DFT results

1. α-NbO2 (space group I41/a): HSE06 with spin–orbit coupling intrinsic carrier conc. (T = 900 K) 1.5e+17 cm^-3
2. hexagonal CeAuSn (space group P6<sub>3</sub>/mmc, No. 194): r2SCAN average partial charge on cerium by Bader partitioning 1.56 e, average partial charge on gold by Bader partitioning -1.15 e, average partial charge on tin by Bader partitioning -0.40 e
3. Sm2Pd2Cd (space group P4/mbm): r2SCAN (ρλ)_max (worst transport axis) 16.6 ×10⁻¹⁶ Ω m²
4. Mg2NiP (space group Amm2): r2SCAN Ni 3d PDOS at E<sub>F</sub> (states/eV/Ni atom) 0.54, P 3p PDOS at E<sub>F</sub> (states/eV/P atom) 0.53
5. Ta6IrPd (space group I4/mmm): r2SCAN+SOC calculated band gap 0.00 eV
6. tetragonal ordered AuGa<sub>1.5</sub>Al<sub>0.5</sub> (space group P-4m2, No. 115): r2SCAN (ρλ)_max (worst transport axis) 11.9 ×10⁻¹⁶ Ω m²
7. trigonal SrCu<sub>2</sub>Te<sub>2</sub> (space group P-3m1, No. 164): HSE06 calculated band gap 1.75 eV
8. KMnCl3·2H2O (space group P-1): r2SCAN+U T<sub>CW</sub> -0.53 K